Co$_2$Al$_2$Si in P$\bar{3}$m1, No. 164 / r2SCAN / maximum zone-center phonon frequency without the nonanalytic correction 401 1/cm / minimum optical vibrational frequency 232 1/cm / root mean square phonon frequency ω$_{rms}$ 285 1/cm
SrNi$_4$O$_8$ in R$\bar{3}$m, No. 166 / r²SCAN+U / maximum zone-center phonon frequency without the nonanalytic correction 653 1/cm / IR intensity ratio I$_{max}$/ΣI 51 % / IR intensity of the strongest mode 3668 km/mol per formula unit / ΣI_IR/V (all modes) 43.02 km/mol per Å³ / position of the strongest IR band 535 1/cm